DFT results

compound & symmetry & theory & result \\
\hline
trigonal Li3IrH2 & P-3m1, trigonal & r²SCAN & volume of the unit cell 56.22 Å³; number of atoms in the cell 6 \\
rhombohedral Sn3AsO4F3 & R3, rhombohedral & GGA-PBEsol & unit cell volume (hexagonal axes, Z = 3) 587.3 Å³ \\
1T-HfS2 & P-3m1, trigonal & vdW-DF2 & unit cell volume 73.07 Å³; number of formula units Z 1 \\
Cu4Pd2AuSn & Amm2 & HSE & unit cell volume 232.6 Å³; number of formula units Z 2 \\